MnBeF4 in I-42m by derived from harmonic phonons (r2SCAN+U, with PBE+U+D3's Born charges) -> harmonic heat capacity per volume at 298 K by r2SCAN+U 3.04 MJ/(m³·K)
MnNi3O4 in Cmmm by derived from harmonic phonons (r2SCAN+U, with PBEsol+U's Born charges) -> harmonic heat capacity per volume at 298 K by r2SCAN+U 3.55 MJ/(m³·K)
Mo7La7O30 in R-3 by derived from harmonic phonons (r2SCAN+U, with PBEsol+U's Born charges) -> harmonic heat capacity per volume at 298 K by r2SCAN+U 2.42 MJ/(m³·K)
MnNiLi2O4 in P2/c by derived from harmonic phonons (r2SCAN+U, with PBEsol+U's Born charges) -> harmonic heat capacity per volume at 298 K by r2SCAN+U 3.59 MJ/(m³·K)
MoLi3F6 in R3 by derived from harmonic phonons (r2SCAN+U, with PBEsol+U's Born charges) -> harmonic heat capacity per volume at 298 K by r2SCAN+U 3.25 MJ/(m³·K)
Cr2Li7O6F3 in P-1 by derived from harmonic phonons (r2SCAN+U, with PBEsol+U's Born charges) -> harmonic heat capacity per volume at 298 K by r2SCAN+U 3.78 MJ/(m³·K)
Li2CoO2F in P-3m1 by r2SCAN+U -> harmonic heat capacity per volume at 298 K by r2SCAN+U 3.80 MJ/(m³·K)
V3CaO7 in Pnma by derived from harmonic phonons (r2SCAN+U, with PBEsol+U's Born charges) -> harmonic heat capacity per volume at 298 K by r2SCAN+U 2.31 MJ/(m³·K)